Computed values

r2SCAN+D3(BJ) gives Mo4Se5Te3 [Pm] a volume of the unit cell of 269.3 Å³ and a number of formula units Z of 1.
r2SCAN+rVV10 gives Na₄S₈Sn₃ [C2/c] a cell volume (60 atoms) of 1435 Å³.
r2SCAN+rVV10 gives GeLiRh₂ [Immm] a cell volume V of 99.66 Å³ and a number of atoms in the cell of 8.
revPBE predicts that alpha-C₂Gd has a volume of the conventional unit cell (6 atoms) of 89.46 Å³ and a volume per atom of 14.91 Å³.
DFT-PBEsol predicts that Sr [Fm3̄m] has a unit cell volume (4 atoms) of 207.3 Å³.
DFT-PBEsol predicts that Al₃As₇GaIn₃ [R3m] has a unit-cell volume (hexagonal axes, 42 atoms) of 1054 Å³.
r2SCAN+D3(BJ)-ATM gives Ag₃Zr₂ [I4/mmm] a unit-cell volume (10 atoms) of 192.0 Å³.
DFT-r2SCAN gives FrS₄V₂ [Pnnm] a conventional cell volume of 332.2 Å³ and a number of atoms in the cell of 14.
revTPSS gives C₄CaCr₄ [I4/m] a conventional cell volume of 191.2 Å³ and a number of formula units Z of 2.
DFT-r2SCAN gives AgSn₄ [Ccce] a unit cell volume of 515.0 Å³ and a number of atoms in the cell of 20.
DFT-r2SCAN gives CuMnNi₂ [I4/mmm] a volume of the conventional unit cell (8 atoms) of 91.47 Å³ and a volume per atom of 11.43 Å³.
DFT-PBEsol predicts that K4ICl3 [Pm-3m] has a unit cell volume of 271.4 Å³ and a number of atoms in the cell of 8.
r2SCAN+D4 gives PtTeSe [P3m1] a unit cell volume (3 atoms) of 68.43 Å³.
DFT-HSE06 predicts that MgSe [P4₂/mnm] has a volume of the unit cell (8 atoms) of 220.3 Å³.
DFT-PBEsol predicts that AgBSe₂ [I4̄2d] has a volume of the conventional unit cell (Z = 4) of 297.5 Å³ and a volume per atom of 18.59 Å³.
DFT-PBE gives FeGaS₇Sm₃ [P6₃] a unit cell volume (24 atoms) of 513.8 Å³.